Simulation summary

Task: estimate the r²SCAN+rVV10 result for CsKMg2P2 in P4mm.
Answer: average net Bader charge per Cs atom 0.67 e, average net Bader charge per K atom 0.76 e, average net Bader charge per Mg atom 1.60 e and average net Bader charge per P atom -2.31 e

Q: What does r2SCAN give for Si(Ge) (10-fold site) in ScFe6Ge4 in R-3m (1 in every 16 substituted) (remark: not the ground state)?
A: The substitution energy is -0.4 eV.

Task: estimate the HSE06 result for the (21-34) surface plane of ordered BaSe0.5S0.5 in R-3m (Ba2SeS-terminated, with Ba2SeS beneath, from the bulk band edges).
Answer: surface EA 2.0 eV

Q: What does PBEsol give for La2Nb12W3O37 in C2/m?
A: The magnetic moment is 0.0 μB per atom.

Task: estimate the r2SCAN result for antiperovskite Nd3AlC.
Answer: average net Bader charge per Nd atom 1.32 e, average net Bader charge per Al atom -1.95 e and average net Bader charge per C atom -2.03 e

Task: estimate the r2SCAN result for V(S)⁰ in Mo2S3 in P2_1/m (in the sulfur-rich limit, 2e position at fractional coordinates 0.97, 0.25, 0.66).
Answer: unrelaxed defect formation energy 3.13 eV

Q: What does r²SCAN+rVV10 give for C11H16N2O3 in P-1?
A: The ΔE(VB1–VB2) is 0.21 eV.

Task: estimate the r²SCAN+U and HSE06 result for ZnNiCoF6 in P-31c.
Answer: electronic part of the relative permittivity (εel) 2.43, ε_ion 3.56, n 1.56, refractive index anisotropy (Δn) 0.037, normal-incidence reflectance below the band gap 0.048 and electronic dipole polarizability 7.77 Å³ per formula unit

Q: What does SOGGA11 give for ordered Hg0.75Zn0.25Te in Amm2 (at 4 GPa)?
A: The lowest optical phonon frequency at Γ (imaginary shown as negative) is 14.02 1/cm.

Q: What does r²SCAN+rVV10 give for trigonal PtSe2(0001)/tetragonal Ta2Ni(110)?
A: The ideal work of separation is 2.53 J/m^2, the smallest cross-interface atomic separation is 2.53 angstrom and the CPD is 0.97 eV.

Task: estimate the r2SCAN result for GdPtSi in I4_1md.
Answer: volume 20 Å³/atom

Task: estimate the r²SCAN and r²SCAN+rVV10 result for BaSrMgSbAs in Cmc21.
Answer: static relative permittivity 15

Q: What does r²SCAN with HSE06 band edges give for Cl(O) in Sr2TiO(PO4)2 in Cc (4a site at (0.0, 0.21, 0.0)) (remark: further charges may be stable)?
A: The PL band width W(300 K) for hole capture by the 0 state is 0.70 eV.

Task: estimate the r2SCAN result for Cs3KAs2O5 in Cm.
Answer: hole mass along an axis tilted 2° from [10−1] 2.4 m_e, hole mass along an axis tilted 21° from [101] 3.9 m_e and mh* (∥ b) 5.9 m_e

Q: What does r2SCAN give for LaMgNi4 in F-43m (remark: the magnetic order is undecided)?
A: The largest site-resolved magnetic moment is 0.24 μ_B, the saturation magnetization is 0.09 T, the spin polarization ratio at the Fermi energy (absolute value) is 59 % and the energy by which FM order is favored over the best competing order is 4 meV per magnetic atom.

Task: estimate the r2SCAN result for CaBe8N6 in R-3.
Answer: formation energy -1.0 eV atom⁻¹